Calculated properties

intermetallic V4MoMn5 in P4/mmm
functional: r²SCAN
saturation magnetic polarisation J_s: 0.22 T
spin polarization at the Fermi level: 17 %

Eu2TaN3 (europium tantalum nitride) in Cmc2_1
functional: r²SCAN
saturation magnetic polarisation J_s: 1.53 T
spin polarization at the Fermi level: 100 %

intermetallic NbCoNiZn in F-43m
functional: r²SCAN
saturation magnetic polarisation J_s: 0.45 T
spin polarization at the Fermi level: 92 %

MnFe3V2(PO4)6 in P1
functional: r²SCAN+U
saturation magnetic polarisation J_s: 0.027 T